First-principles data

formula, space group, system, functional, result
GeO3Sn2, C2/c, -, GGA-PBEsol, density of states within about 0.4 eV of the Fermi level 0.192 states/eV per atom
Au4LaSn12, Im-3, -, r²SCAN, permittivity at 633 nm (ε1) -11; permittivity at 633 nm (ε2) 39
Ba4TiP4, P-43n, "(100) surface, ending in 4 Ba (out of Ba4P2) over 2 Ba, 2 P, 4 P and 3 Ti, from the bulk band edges", HSE, surface electron affinity 1.03 eV
HfRhTe4, P2/m, -, r2SCAN+rVV10, exfoliation energy 20.0 meV/Å²; exfoliation energy 82 meV/atom; exfoliation energy from a better stacking 20.8 meV/Å²; layer states at Fermi level 0.33 per eV per atom; layer work function 4.99 eV
Co2CuO4Pt, P2/c, at 4 GPa, r²SCAN, lattice constant a 6.055 Å; lattice constant b 5.590 Å; lattice constant c 4.845 Å; density 9.252 g/cm³; mean distance to the nearest neighbour 1.896 Å; shortest distance from Cu to its first shell of neighbours 1.913 Å
InSbS3 (001) with a BeSe (110) overlayer, -, -, r2SCAN+rVV10 with HSE06 band edges, valence offset (film less substrate) 0.19 eV; conduction offset (film less substrate) 1.38 eV
AgGaI4, I-4, -, r2SCAN+rVV10, distance to the next valence band 0.00 eV
Co4Rh, I4/m, -, r²SCAN, net moment 1.72 μB/atom
Sn0.051Mo0.949S2, R3m, substitutionally disordered alloy, r2SCAN+rVV10, mixing energy 43.2 meV/atom; interaction parameter 2.661 eV per shared site; density 4.88 g/cm³; volume above Vegard's law 0.2 %
BiCaIMg, R-3m, -, r2SCAN + spin-orbit coupling, r2SCAN gap with the coupling 1.16 eV
Bi2OSSr5, P4/mmm, -, r2SCAN+rVV10, hole mass (in the ab plane) 0.21 m_e; hole mass (along c) 2.4 m_e
B2 nickel monoaluminide, Pm-3m, -, r²SCAN, mean Bader basin volume (Ni) 17.7 Å³; mean Bader basin volume (Al) 5.8 Å³